First-principles data

## Na2NdPmTe4 (#10)
r²SCAN+rVV10 results
conduction-band effective mass at 4° from the normal to the (001) plane: 0.58 m_e
me* perpendicular to that axis: 0.40 m_e